First-principles data

AlLa3MgS7 in No. 173 by r²SCAN → energy separation between the two highest valence bands 0.00 eV
Cl5LiNa2Zn in No. 36 by r²SCAN → energy separation between the two highest valence bands 0.00 eV
C19H15ClN4O in No. 9 by r²SCAN+rVV10 → energy separation between the two highest valence bands 0.02 eV
NTe3Y3 in No. 14 by r²SCAN+rVV10 → energy separation between the two highest valence bands 0.19 eV
CdS in I4/m by r²SCAN+rVV10 → energy separation between the two highest valence bands 0.26 eV
C14H18N2O in No. 2 by r²SCAN+rVV10 → energy separation between the two highest valence bands 0.12 eV
C10H13ClN4O3 in No. 2 by r²SCAN+rVV10 → energy separation between the two highest valence bands 0.01 eV
C9H9Br2CuN2 in No. 12 by r²SCAN+rVV10 → energy separation between the two highest valence bands 0.00 eV
LiNd5S8 in I-4 by r²SCAN → energy separation between the two highest valence bands 0.00 eV
Cu2HfS5Sr2 in No. 12 by r²SCAN → energy separation between the two highest valence bands 0.09 eV
F2IKPb in No. 63 by r²SCAN → energy separation between the two highest valence bands 0.00 eV
CaRb2Se4Sn2 in No. 12 by r²SCAN+rVV10 → energy separation between the two highest valence bands 1.18 eV
Zn2TiO4 in C2 by r²SCAN → energy separation between the two highest valence bands 0.06 eV
PdPt2Rb2S4 in No. 69 by r²SCAN+rVV10 → energy separation between the two highest valence bands 0.70 eV
BaCu2Se2 in No. 139 by r²SCAN → energy separation between the two highest valence bands 0.00 eV
Ca2NF in I41/amd by r²SCAN → energy separation between the two highest valence bands 0.00 eV